Within r2SCAN, Au2 Sc1 [I4/mmm] is found to have a shear modulus of 52 GPa and a Young's modulus of 137 GPa.

Within PBE, Al7 Ni9 [Pm-3m] (spin-restricted) is found to have a shear modulus of 62 GPa and a Young's modulus of 165 GPa.

Within PBE, Sc2RuB6 [P6/mmm] is found to have a shear modulus of 185 GPa and a Young's modulus of 434 GPa.

K1 O2 Pb1 Tl1 [C2/m] was studied in r²SCAN+rVV10, where its shear modulus equals 19.5 GPa and its Young's modulus equals 49.7 GPa.

Zr2CS [P-6m2] was studied in r2SCAN, where its shear modulus equals 117 GPa and its Young's modulus equals 286 GPa.

Within r2SCAN, ScWB4 [Cmmm] (no spin) is found to have a shear modulus of 225 GPa and a Young's modulus of 525 GPa.

Within PBE, S8 Sc3 Tm3 [R-3m] is found to have a shear modulus of 53 GPa and a Young's modulus of 132 GPa.

CaF2-type CoSi2 was studied in PBE, where its shear modulus equals 68 GPa and its Young's modulus equals 181 GPa. Experiment gives it a Young's modulus of 160 GPa.

Cu1 K1 Np1 S3 [Cmcm] was studied in r2SCAN, where its shear modulus equals 20.5 GPa and its Young's modulus equals 52 GPa.

Fe2 Lu1 Si2 [I4/mmm] was studied in r2SCAN, where its shear modulus equals 69.6 GPa and its Young's modulus equals 178 GPa.

Within r2SCAN, Ca1 Cu1 Sb1 [P6_3/mmc] is found to have a shear modulus of 39 GPa and a Young's modulus of 96 GPa.

Within r2SCAN, La1 Pt1 Sn1 [I4_1md] is found to have a shear modulus of 19 GPa and a Young's modulus of 54 GPa.

Within r2SCAN, As2 O6 Sr1 Ti1 [R-3] is found to have a shear modulus of 41 GPa and a Young's modulus of 107 GPa.

Within r2SCAN, Au2 Si2 Y1 [I4/mmm] is found to have a shear modulus of 49 GPa and a Young's modulus of 130 GPa.

Lu1 Pt2 Si2 [Cmme] was studied in r2SCAN, where its shear modulus equals 41.8 GPa and its Young's modulus equals 116 GPa.

Within PBE, B3 Ni1 P5 [Pmma] is found to have a shear modulus of 109 GPa and a Young's modulus of 262 GPa.

zircon-type HoCrO4 was studied in PBE, where its shear modulus equals 48 GPa and its Young's modulus equals 127 GPa.

Within r2SCAN, B2 Be1 O4 [Cc] (spin-restricted) is found to have a shear modulus of 175 GPa and a Young's modulus of 424 GPa.

Within r²SCAN+U, FeB2O4 [P-1] is found to have a shear modulus of 87.8 GPa and a Young's modulus of 226 GPa.

La1 Na1 Sn2 Zn2 [P6_3/mmc] was studied in r2SCAN, where its shear modulus equals 34 GPa and its Young's modulus equals 80 GPa.

Gd1 Na1 Se2 [R-3m] was studied in r2SCAN, where its shear modulus equals 27 GPa and its Young's modulus equals 66 GPa.

Within r2SCAN, Al4 Ca1 Np1 [F-43m] is found to have a shear modulus of 49.6 GPa and a Young's modulus of 120 GPa.

Within r2SCAN, Co1 Gd1 In5 [P4/mmm] is found to have a shear modulus of 41.1 GPa and a Young's modulus of 104 GPa.

Within r²SCAN+rVV10, half-Heusler LiZnAs [F-43m] is found to have a shear modulus of 48 GPa and a Young's modulus of 115 GPa.